TaVS5 [I4mm] was studied in PET-MAD-S 1.6 (machine-learned potential), where its unit cell volume (Z = 2) equals 442.3 Å³.